{"formula": "Co2FeMn4Pd4Pt", "sg": "P1", "case": "(4,4) superlattice", "xc": "PBEsol", "remark": "doubtful", "mean distance from Pd to its 12 nearest neighbours [Å]": 2.676}